First-principles data

compound  symmetry  theory  result
Cs₂GeB₄S₉  C2  r²SCAN+rVV10  cell volume V 791.4 Å³; number of atoms in the cell 32; volume per atom 24.73 Å³
NbO₂I  Pnma  LDA  cell volume V (16 atoms) 292.8 Å³
Bi₃La₅  P6₃/mcm  r2SCAN  cell volume V (Z = 2) 554.1 Å³
Co₃MoGeSi₃  R3  PBEsol  cell volume V (hexagonal axes, Z = 3) 288.2 Å³
Mo₂AmNaO₈  I4̄  r2SCAN  cell volume V 315.8 Å³; number of formula units Z 2; volume per atom 13.16 Å³
Ca₃Ba₂Sb₃  P6₃/mcm  r²SCAN+rVV10  cell volume V 584.0 Å³; number of atoms in the cell 16
MgHg3Se2Te2  Cmm2  PBEsol  cell volume V 496.4 Å³; number of formula units Z 2
NiPdCoFe₃  Cm  EAM (force field)  cell volume V (Z = 2) 145.6 Å³
Mo₃W₂Nb  Amm2  MACE-MPA-0 (machine-learned potential)  cell volume V 194.1 Å³; number of atoms in the cell 12; volume per atom 16.18 Å³
IrTaZrSi₂  F222  r2SCAN  cell volume V (Z = 4) 332.5 Å³; volume per atom 16.63 Å³
YGa3N4  P3m1  r2SCAN  cell volume V (Z = 2) 198.6 Å³
KZnHgAlS4  C2  r²SCAN+D3(BJ)+SOC  cell volume V (Z = 2) 369.2 Å³